Calculations on intermetallic Hf₃Ir [Pm-3n] with MACE-MPA-0 (machine-learned potential) yield a unit cell volume of 155.8 Å³ and a number of atoms in the cell of 8.
Calculations on ordered TiTaS₀.₅Se₃.₅ [P3m1] with rev-vdW-DF2 yield a unit cell volume of 255.5 Å³ and a number of atoms in the cell of 12.
With r²SCAN, we obtain for InGa4P2N2Sb [Cm] a cell volume V (20 atoms) of 372.1 Å³ and a volume per atom of 18.60 Å³.
With AM05+U, we obtain for Zn₅S₂SeTe₂ [I-4m2] a unit-cell volume of 458.8 Å³ and a number of formula units Z of 2.
With GGA-PBEsol, we obtain for In₂Ga₂AlP₅ (indium gallium aluminum phosphide) [Imm2] a unit cell volume of 443.3 Å³ and a number of formula units Z of 2.
Calculations on Ni₃Cr₃C₂N₂ [Cm] with GGA-PBEsol yield a cell volume (Z = 2) of 169.8 Å³ and a volume per atom of 8.488 Å³.
Calculations on KCuZrSe₃ (potassium copper zirconium selenide) [Cmmm] with HSE yield a volume of the unit cell (Z = 4) of 599.5 Å³.
With HSE, we obtain for intermetallic LuPdAl [Pnma] a volume of the conventional unit cell (12 atoms) of 229.1 Å³ and a volume per atom of 19.09 Å³.
With r²SCAN, we obtain for intermetallic Mg₄RhCu [I422] a conventional cell volume (Z = 2) of 215.0 Å³ and a volume per atom of 17.92 Å³.
With r²SCAN, we obtain for MgHgZnO3 [P3m1] a unit cell volume of 80.40 Å³ and a number of atoms in the cell of 6.
Calculations on Al₂In₂NAs₃ [P-4m2] with SevenNet-l3i5 (machine-learned potential) yield a conventional cell volume (8 atoms) of 181.0 Å³.
With rVV10, we obtain for Hf2ZrS2Te3Se [Cm] a conventional cell volume of 500.4 Å³ and a number of atoms in the cell of 18.
With HSE, we obtain for TaW₂S₄ (tantalum tungsten sulfide) [C2/m] a conventional cell volume (Z = 2) of 228.0 Å³.
With GFN1-xTB (tight binding), we obtain for Ge9C [R3m] a unit cell volume (hexagonal axes) of 661.4 Å³ and a number of formula units Z of 3.
Calculations on antifluorite Li₂Se with PBEsol+D3(BJ) yield a conventional cell volume of 201.6 Å³ and a number of formula units Z of 4.
With r²SCAN, we obtain for ordered Mg₀.₇₅Zn₀.₂₅Se [Pmn2₁] a conventional cell volume of 405.3 Å³, a number of atoms in the cell of 16 and a volume per atom of 25.33 Å³.
Calculations on PbSn₄S₅ (lead tin sulfide) [I4/mmm] with PET-OMat-S (machine-learned potential) yield a volume of the conventional unit cell of 508.8 Å³ and a number of atoms in the cell of 20.
Calculations on ZnPt(CN)4 [Pccm] with r²SCAN yield a cell volume (20 atoms) of 372.0 Å³.
Calculations on ordered Al₀.₂₅Ga₀.₇₅Sb [P-43m] with PET-OMAD-S (machine-learned potential) yield a unit cell volume of 229.4 Å³ and a number of atoms in the cell of 8.
With r²SCAN, we obtain for In6P2As3Sb [Pmm2] a unit cell volume (12 atoms) of 343.0 Å³.
Calculations on RuN₃O₃Br [P6₃mc] with r2SCAN+D3(BJ) yield a unit cell volume (16 atoms) of 294.2 Å³ and a volume per atom of 18.39 Å³.
With SevenNet-0 (machine-learned potential), we obtain for In₂SrBa₂AsP₃ [Cm] a cell volume of 522.0 Å³ and a number of formula units Z of 2.
Calculations on Rb₂NaLiTe₂ (rubidium sodium lithium telluride) [P-4m2] with PET-OMat-S (machine-learned potential) yield a unit cell volume of 215.5 Å³ and a number of formula units Z of 1.
With GGA-PBEsol, we obtain for Sn₂GeSi₉ [Cm] a unit cell volume of 536.8 Å³ and a number of formula units Z of 2.